Simulation summary

[r²SCAN] Sc₄IrCu₃ (No. 166): energy above hull (E_hull) = 0.0 meV atom⁻¹, crystal binding energy relative to isolated atoms = 4.88 eV per atom, DOS at the Fermi level = 0.70 per eV per atom, γ_band = 13.28 mJ/(mol K²), ρ = 6.93 g/cm3, ΔHf (incl. SOC) = -0.509 eV per atom
[r²SCAN+rVV10] ordered SrTe₀.₈Se₀.₂ (No. 139): heat capacity at 50 K and constant volume = 26.4 J/(mol K), heat capacity at 100 K and constant volume = 41.4 J/(mol K), heat capacity at 200 K and constant volume = 47.6 J/(mol K), heat capacity at 298 K and constant volume = 48.8 J/(mol K), heat capacity at 600 K and constant volume = 49.6 J/(mol K), heat capacity at 1000 K and constant volume = 49.8 J/(mol K)
[r²SCAN] BiAlS2 (P2/c): energy above hull (E_hull) = 30 meV atom⁻¹, crystal binding energy relative to isolated atoms = 3.82 eV per atom, DOS at the Fermi level = 0.11 per eV per atom, γ_band = 1.00 mJ/(mol K²), ρ = 5.65 g/cm3, ΔHf (incl. SOC) = -0.849 eV per atom
[r²SCAN, harmonic] low cristobalite (SiO₂): ω_upper/ω_lower of the lowest phonon gap (r2SCAN, 1 if none) = 1.02, E_ZPE (r2SCAN) = 105.2 meV atom⁻¹, harmonic vibrational entropy at 298 K from r2SCAN = 43.2 J/(mol K); vs lab value: standard entropy = 42.7 J/(mol K) (α-cristobalite, 298.15 K)